{"formula": "cubic CaF₂", "sg": "Fm3̄m", "xc": "PBEsol+D3(BJ)", "unit cell volume [Å³]": 157.0, "number of atoms in the cell": 12}
{"formula": "K2TlInO4", "sg": "P2/m", "xc": "r2SCAN meta-GGA", "unit cell volume (8 atoms) [Å³]": 120.7}